DFT-r2SCAN run on AlV2Ta [P4/mmm, No. 123] finished: total DOS at the Fermi energy calculated with SOC = 0.25 per eV per atom, cohesive energy E_c including the spin-orbit interaction = 5.35 eV atom⁻¹
HSE06 + SOC run on TaAg3Ca2O6 [C2/m, No. 12], mobile electrons finished: absolute Seebeck coefficient S(T = 300 K) at doping level N = 1e+18 cm⁻³ = -443 uV/K, absolute Seebeck coefficient S(T = 300 K) at doping level N = 1e+19 cm⁻³ = -250 uV/K, absolute Seebeck coefficient S(T = 300 K) at doping level N = 1e+20 cm⁻³ = -91 uV/K, absolute Seebeck coefficient S(T = 300 K) at doping level N = 1e+21 cm⁻³ = -25 uV/K
r2SCAN+rVV10 run on C10H18N2O6Zn2 [P21/c, No. 14] finished: volume per atom = 8 Å³/atom
DFT-r2SCAN run on GaCo2SrN [Cmcm, No. 63] (remark: metallic, and in good metals electrons carry most of the heat) finished: Pugh's ductility index (B/G) = 1.69, speed of longitudinal sound waves = 5.18 km/s, transverse wave speed c_T = 2.98 km/s, mean acoustic wave velocity = 3.31 km/s, T_Debye = 400 K, theoretical minimum κ_L = 1.0 W/m-K
DFT-r2SCAN run on YZrBi [I4/mmm], on the lattice of ScZrBi finished: electronic DOS in a window of about ±0.2 eV centered on the Fermi energy = 0.857 states/eV per atom
DFT-r2SCAN run on AmCm3V4O16 [C222] finished: avg. Bader vol. (Am) = 16.8 Å^3, mean Bader volume per curium atom = 16.4 Å^3, avg. Bader vol. (V) = 7.5 Å^3, avg. Bader vol. (O) = 15.4 Å^3
DFT-r2SCAN run on Zr2Se0.5S0.5 [Pnnm, No. 58], randomly mixed alloy finished: enthalpy of mixing = 8.3 meV per atom, mixing enthalpy interaction parameter = 0.099 eV per shared site, ρ = 6.77 g/cc, relative volume deviation from Vegard's law = 0.1 %
DFT-HSE06 run on IrRhCoS4 [Imma, No. 74] finished: calculated E_g^dir = 1.05 eV
DD-RSH-CAM run on Ca4P6O19 [P-1, No. 2], F dopant on an O site, 2i position, fractional coordinates 0.18, 0.97, 0.44 finished: charge-state transition level (+/-) referenced to the VBM = 6.55 eV, charge-state transition level (+/-) under the CBM = 3.58 eV
DFT-r2SCAN run on Ag4Pt2Ba3 [C2/m, No. 12] finished: avg. Bader vol. (Ba) = 27.0 Å^3, avg. Bader vol. (Pt) = 31.8 Å^3, avg. Bader vol. (Ag) = 26.5 Å^3
DFT-r2SCAN run on AmLi6O6 [R-3m, No. 166] finished: nearest-neighbour bond length d(Li–O) = 1.94 Å, nearest-neighbour bond length d(Am–O) = 2.08 Å
r2SCAN + SOC run on Mn4SrO8 [C2/m, No. 12] finished: MAE/V = 1.23 MJ/m³, magneto-crystalline anisotropy energy E_MCA = 0.35 meV per magnetic atom, μ₀H_a = 3.4 T, hardness parameter κ = 1.38, upper limit of the energy product = 161 kJ/m³, total spin magnetisation (μ₀M_spin) = 0.90 T